Formula & Symmetry & Method & Result \\
\hline
IrCo$_2$ & C2/m & r2SCAN & ρλ along the worst axis 15.4 ×10⁻¹⁶ Ω m²; spin polarization of the current 28 % \\
Ag$_2$SiTe$_2$Se & Cmc2$_1$ & r2SCAN+rVV10 & electric field gradient (EFG) V$_{zz}$ at silver nuclei -3.70 ×10²¹ V/m²; asymmetry parameter of the electric field gradient at Ag 0.73; electric field gradient (EFG) V$_{zz}$ at silicon nuclei -3.31 ×10²¹ V/m²; asymmetry parameter of the electric field gradient at Si 0.79; electric field gradient (EFG) V$_{zz}$ at tellurium nuclei 44.0 ×10²¹ V/m²; asymmetry parameter of the electric field gradient at Te 0.07 \\
BS$_2$F$_3$ & C2/c & r2SCAN+rVV10 & magnitude of C$_Q$(S) 44.7 MHz; highest NQR transition frequency for S 23.4 MHz \\
Li2PdP2O7 & Imma & r2SCAN & energy above the ground-state hull 7 meV atom⁻¹; cohesive energy per atom 4.97 eV per atom; ρ 3.27 g/cm^3 \\
YbWF6 & No. 225 & OFR2 & cell volume per atom 18 Å³/atom \\
PuMn$_2$Na$_3$Se$_6$ & C2/m & r2SCAN & first-neighbor distance r(Mn–Se) 2.62 angstrom; first-neighbor distance r(Pu–Se) 2.80 angstrom; first-neighbor distance r(Na–Se) 2.89 angstrom \\
RbCdRhF6 & Imma & r2SCAN & energy above the ground-state hull 32 meV atom⁻¹; cohesive energy per atom 3.71 eV per atom; ρ 4.48 g/cm^3 \\
MnTbSi & Pnma & r2SCAN & shear modulus μ 57.0 GPa; modulus of elasticity in tension 140 GPa; Poisson's ratio 0.22; ρ 6.96 g/cm^3; K 82.9 GPa; universal anisotropy 0.64 \\
orthorhombic ZnGeN$_2$ & - & r2SCAN+U, scaled to measurement & E$_{em}$(Mn²⁺) from r²SCAN+U 2.20 eV \\
Cu$_4$MgGe$_2$ & R$\bar{3}$m & r2SCAN & free-carrier plasma energy without interband screening 6.14 eV; lowest unscreened intraband plasma energy over electric-field directions 4.55 eV; lowest plasmon energy 15.24 eV; −ε′/ε″ (633 nm) 0.59; percentage of solar radiation absorbed by an opaque slab 33 %; visible light transmittance of a 10 nm film 33 % \\
YSeS & Immm & HSE06 & electronic contribution to the dielectric constant 6.74; index of refraction 2.60; birefringence 0.316; below-bandgap Fresnel reflectance 0.197; electronic dipole polarizability 11.3 Å³ per formula unit \\
NaSbF$_6$ & Fm$\bar{3}$m & GW (G0W0 from r2SCAN) & computed direct band gap 11.08 eV; quasiparticle weight at the valence band maximum 0.81; CBM quasiparticle weight Z 0.89; computed SOC-corrected band gap 11.07 eV; computed direct band gap with SOC 11.07 eV \\